Calculations on the hafnium nickel germanide HfNiGe (space group Pnma) with DFT-r2SCAN (remark: metallic, and in good metals electrons carry most of the heat) yield a B/G ratio of 1.82, a vl of 5.13 km s⁻¹, a transverse acoustic velocity of 2.89 km s⁻¹, an average speed of sound of 3.21 km s⁻¹, a θ_Debye of 387 K and a minimum lattice contribution to the thermal conductivity of 0.99 W/mK.

With DFT-r2SCAN, we obtain for Ni3FeS4 (space group P-43m) (remark: metallic, and in good metals electrons carry most of the heat) a B/G ratio of 2.08, a vl of 4.50 km s⁻¹, a transverse acoustic velocity of 2.44 km s⁻¹, an average speed of sound of 2.72 km s⁻¹, a θ_Debye of 315 K and a minimum lattice contribution to the thermal conductivity of 0.79 W/mK.

With DFT-r2SCAN, we obtain for Mg6CdZnO8 (space group P4/mmm) a B/G ratio of 1.59, a vl of 8.06 km s⁻¹, a transverse acoustic velocity of 4.72 km s⁻¹, an average speed of sound of 5.23 km s⁻¹, a θ_Debye of 723 K and a minimum lattice contribution to the thermal conductivity of 2.1 W/mK.

Calculations on Ca2Au3Sn (space group Pmm2) with DFT-r2SCAN (remark: metallic, and in good metals electrons carry most of the heat) yield a B/G ratio of 2.78, a vl of 3.15 km s⁻¹, a transverse acoustic velocity of 1.56 km s⁻¹, an average speed of sound of 1.75 km s⁻¹, a θ_Debye of 182 K and a minimum lattice contribution to the thermal conductivity of 0.43 W/mK.

With DFT-r2SCAN, we obtain for the bismuth fluoride BiF4 (space group I41/amd) (remark: metallic, and in good metals electrons carry most of the heat) a B/G ratio of 2.43, a vl of 3.56 km s⁻¹, a transverse acoustic velocity of 1.84 km s⁻¹, an average speed of sound of 2.06 km s⁻¹, a θ_Debye of 252 K and a minimum lattice contribution to the thermal conductivity of 0.68 W/mK.

With DFT-r2SCAN, we obtain for the Sr-Ag-Zn-Ga compound Sr2AgZn4Ga3 (space group P-4m2) (remark: metallic, and in good metals electrons carry most of the heat) a B/G ratio of 2.16, a vl of 3.97 km s⁻¹, a transverse acoustic velocity of 2.13 km s⁻¹, an average speed of sound of 2.38 km s⁻¹, a θ_Debye of 258 K and a minimum lattice contribution to the thermal conductivity of 0.61 W/mK.

Calculations on the Hf-Nb-Ir compound Hf4NbIr3 (space group I4/mmm) with DFT-r2SCAN (remark: metallic, and in good metals electrons carry most of the heat) yield a B/G ratio of 2.63, a vl of 4.32 km s⁻¹, a transverse acoustic velocity of 2.17 km s⁻¹, an average speed of sound of 2.43 km s⁻¹, a θ_Debye of 278 K and a minimum lattice contribution to the thermal conductivity of 0.71 W/mK.

With DFT-r2SCAN, we obtain for the Ni-Rh-Ir compound Ni2RhIr (space group Cm) (remark: metallic, and in good metals electrons carry most of the heat) a B/G ratio of 2.05, a vl of 5.30 km s⁻¹, a transverse acoustic velocity of 2.88 km s⁻¹, an average speed of sound of 3.21 km s⁻¹, a θ_Debye of 413 K and a minimum lattice contribution to the thermal conductivity of 1.1 W/mK.

Calculations on CaLu2O4 (space group Cmcm) with DFT-r2SCAN yield a B/G ratio of 2.04, a vl of 5.40 km s⁻¹, a transverse acoustic velocity of 2.94 km s⁻¹, an average speed of sound of 3.28 km s⁻¹, a θ_Debye of 412 K and a minimum lattice contribution to the thermal conductivity of 1.1 W/mK.

Calculations on Cu4CdZnSn2S8 (space group P-42m) with DFT-r2SCAN yield a B/G ratio of 2.63, a vl of 4.89 km s⁻¹, a transverse acoustic velocity of 2.46 km s⁻¹, an average speed of sound of 2.75 km s⁻¹, a θ_Debye of 300 K and a minimum lattice contribution to the thermal conductivity of 0.73 W/mK.

With DFT-r2SCAN, we obtain for MnSc3Se6 (space group R3) (remark: metallic, and in good metals electrons carry most of the heat) a B/G ratio of 5.82, a vl of 4.19 km s⁻¹, a transverse acoustic velocity of 1.57 km s⁻¹, an average speed of sound of 1.78 km s⁻¹, a θ_Debye of 185 K and a minimum lattice contribution to the thermal conductivity of 0.50 W/mK.

With DFT-r2SCAN, we obtain for the Ni-Zn compound Ni8Zn (space group I4/mmm) (remark: metallic, and in good metals electrons carry most of the heat) a B/G ratio of 2.17, a vl of 6.03 km s⁻¹, a transverse acoustic velocity of 3.22 km s⁻¹, an average speed of sound of 3.60 km s⁻¹, a θ_Debye of 486 K and a minimum lattice contribution to the thermal conductivity of 1.4 W/mK.